DFT results

VOsB4 in Pmma, no. 51
functional: PBE
magnetic moment per formula unit: 0.00 μB

NbCoBe4 in P6/mmm, no. 191
functional: r²SCAN
magnetic moment per formula unit: 0.42 μB

Fe2Ni5Ir in Pbam
functional: r²SCAN
magnetic moment per formula unit: 10.58 μB

YNiP2 in I-4m2, no. 119
functional: r²SCAN
magnetic moment per formula unit: 0.00 μB

SrAg3O4 in Pm-3n, no. 223
functional: r²SCAN
magnetic moment per formula unit: 0.00 μB

Bi3VO7 in P-1, no. 2
functional: r²SCAN
magnetic moment per formula unit: 0.00 μB

Li2BiSbSe4 in C2, no. 5
functional: r2SCAN+rVV10
magnetic moment per formula unit: 0.00 μB

Cs2MnGaH6 in P-3m1, no. 164
functional: r²SCAN
magnetic moment per formula unit: 0.00 μB

AgAu2O4 in Cmmm, no. 65
functional: r²SCAN
magnetic moment per formula unit: 0.00 μB

K2NaAs in P63/mmc
functional: r2SCAN+rVV10
magnetic moment per formula unit: 0.00 μB

Hf6ZnSb2 in P-62m, no. 189
functional: r²SCAN
magnetic moment per formula unit: 0.00 μB

La2InSn in Imma, no. 74
functional: r²SCAN
magnetic moment per formula unit: 0.00 μB

BaTb2PdO5 in P4/mbm, no. 127
functional: r²SCAN
remark: 4f moments left out
magnetic moment per formula unit: 0.00 μB

AlSiTe3 in P-31m, no. 162
functional: r²SCAN
magnetic moment per formula unit: 0.00 μB

AgMnSnS4 in Imma, no. 74
functional: r²SCAN
magnetic moment per formula unit: 0.00 μB

LiScU2O4Cl8 in P-1, no. 2
functional: r2SCAN+rVV10
magnetic moment per formula unit: 0.00 μB